Calculated properties

| crystal | space group | method | remark | result |
|---|---|---|---|---|
| monoclinic Cs₂(SH)I | P2₁/m | r2SCAN+rVV10 | - | E_hull 17 meV atom⁻¹; cohesion energy 2.97 eV/atom; crystal density 4.13 g/cm^3; DFT+SOC formation energy -1.282 eV/atom |
| SrCdGeSe4 | Ama2 | r2SCAN+rVV10 | - | E_hull 0.0 meV atom⁻¹; cohesion energy 3.65 eV/atom; crystal density 5.05 g/cm^3 |
| monoclinic Ba₂Zn₂P₂O | C2/m | r²SCAN | - | E_hull 15 meV atom⁻¹; cohesion energy 3.78 eV/atom; crystal density 5.33 g/cm^3 |
| tetragonal KNa₂AsO₄ | I4̄2m | r²SCAN | - | E_hull 0.0 meV atom⁻¹; cohesion energy 4.04 eV/atom; crystal density 3.13 g/cm^3 |
| triclinic C₁₈H₁₈Cl₂N₂O₂ | P1̄ | r2SCAN+rVV10 | - | E_hull 232 meV atom⁻¹; cohesion energy 4.90 eV/atom; crystal density 1.51 g/cm^3 |
| monoclinic C₁₀H₁₆Cl₅Cu₃N₄Se₂ | C2/c | r2SCAN+rVV10 | - | E_hull 262 meV atom⁻¹; cohesion energy 4.16 eV/atom; crystal density 2.47 g/cm^3 |
| monoclinic Cs₂K₃TlBr₆ | C2/m | r2SCAN+rVV10 | - | E_hull 32 meV atom⁻¹; cohesion energy 3.10 eV/atom; crystal density 3.79 g/cm^3; DFT+SOC formation energy -1.787 eV/atom |
| rhombohedral PbNiF₆ | R3̄ | r2SCAN+U | - | E_hull 0.0 meV atom⁻¹; crystal density 5.87 g/cm^3; DFT+SOC formation energy -2.151 eV/atom |
| KNa3MoO5 | C2/m | r²SCAN | - | E_hull 0.0 meV atom⁻¹; cohesion energy 4.46 eV/atom; crystal density 3.25 g/cm^3 |
| AgScP2S6 | P-31c | r2SCAN+rVV10 | - | E_hull 0.0 meV atom⁻¹; cohesion energy 4.08 eV/atom; crystal density 3.18 g/cm^3 |
| orthorhombic CH₅N₃ | P2₁2₁2₁ | r2SCAN+rVV10 | - | E_hull 85 meV atom⁻¹; cohesion energy 3.96 eV/atom; crystal density 1.34 g/cm^3 |
| monoclinic FeUI₆ | C2/m | r2SCAN+U+rVV10 | - | E_hull 0.0 meV atom⁻¹; crystal density 5.49 g/cm^3; DFT+SOC formation energy -0.819 eV/atom |
| monoclinic Fr₃CoO₃ | P2₁/m | r2SCAN+U+rVV10 | - | E_hull 0.0 meV atom⁻¹; crystal density 7.02 g/cm^3; DFT+SOC formation energy -1.357 eV/atom |
| K3La2NdTe6 | C2/m | r2SCAN+rVV10 | 4f levels left out | E_hull 0.0 meV atom⁻¹; crystal density 4.77 g/cm^3; DFT+SOC formation energy -1.708 eV/atom |
| monoclinic Na₄BaSi₂Se₆ | C2 | r2SCAN+rVV10 | - | E_hull 0.0 meV atom⁻¹; cohesion energy 3.78 eV/atom; crystal density 3.73 g/cm^3 |
| Na2Hf2SnSe6 | C2/m | r2SCAN+rVV10 | - | E_hull 19 meV atom⁻¹; cohesion energy 4.53 eV/atom; crystal density 5.90 g/cm^3; DFT+SOC formation energy -1.319 eV/atom |
| NdTm3S6 | P21/m | r²SCAN | 4f levels left out | E_hull 0.0 meV atom⁻¹; crystal density 6.12 g/cm^3 |
| monoclinic Tl₃Sm₂DyS₆ | C2/m | r2SCAN+rVV10 | 4f levels left out | E_hull 1 meV atom⁻¹; crystal density 6.64 g/cm^3; DFT+SOC formation energy -1.681 eV/atom |
| Rb5LiSb2 | P63/mmc | r2SCAN+rVV10 | - | E_hull 18 meV atom⁻¹; cohesion energy 1.96 eV/atom; crystal density 3.15 g/cm^3; DFT+SOC formation energy -0.542 eV/atom |
| SrCaSi | Pnma | r²SCAN | - | E_hull 0.0 meV atom⁻¹; cohesion energy 3.40 eV/atom; crystal density 2.85 g/cm^3 |
| monoclinic TcI₃Cl | C2/m | r2SCAN+rVV10 | - | E_hull 37 meV atom⁻¹; cohesion energy 2.85 eV/atom; crystal density 5.27 g/cm^3; DFT+SOC formation energy -0.379 eV/atom |
| orthorhombic RbAsBr₄ | Cmcm | r2SCAN+rVV10 | - | E_hull 54 meV atom⁻¹; cohesion energy 2.61 eV/atom; crystal density 3.94 g/cm^3 |
| triclinic C₁₅H₁₃AgN₈O₃ | P1̄ | r2SCAN+rVV10 | - | E_hull 380 meV atom⁻¹; cohesion energy 4.88 eV/atom; crystal density 1.86 g/cm^3 |
| monoclinic KNbO₂F₂ | P2₁/m | r²SCAN | - | E_hull 0.0 meV atom⁻¹; cohesion energy 5.59 eV/atom; crystal density 3.57 g/cm^3 |
| FeAsO2Cl | P21/m | r2SCAN+U | - | E_hull 77 meV atom⁻¹; crystal density 4.34 g/cm^3 |
| monoclinic AgTcF₅ | C2/c | r²SCAN | - | E_hull 11 meV atom⁻¹; cohesion energy 4.01 eV/atom; crystal density 4.57 g/cm^3 |
| Cs2BiInBr6 | P21/c | r2SCAN+rVV10 | - | E_hull 66 meV atom⁻¹; cohesion energy 2.91 eV/atom; crystal density 4.52 g/cm^3; DFT+SOC formation energy -1.307 eV/atom |
| tetragonal Ag₅AlF₈ | I4̄ | r²SCAN | - | E_hull 146 meV atom⁻¹; cohesion energy 3.59 eV/atom; crystal density 5.33 g/cm^3 |
| Bi2GeO5 | C2/c | r²SCAN | - | E_hull 51 meV atom⁻¹; cohesion energy 4.32 eV/atom; crystal density 7.52 g/cm^3; DFT+SOC formation energy -1.363 eV/atom |
| triclinic C₁₀H₁₀O₇ | P1̄ | r2SCAN+rVV10 | - | E_hull 152 meV atom⁻¹; cohesion energy 5.05 eV/atom; crystal density 1.63 g/cm^3 |
| Ra2GdOsO6 | Fm-3m | r²SCAN | - | E_hull 0.0 meV atom⁻¹; cohesion energy 5.88 eV/atom; crystal density 9.63 g/cm^3; DFT+SOC formation energy -2.664 eV/atom |
| monoclinic Tl₂Re₃S₆ | C2/c | r²SCAN | - | E_hull 0.0 meV atom⁻¹; cohesion energy 4.68 eV/atom; crystal density 7.92 g/cm^3; DFT+SOC formation energy -0.580 eV/atom |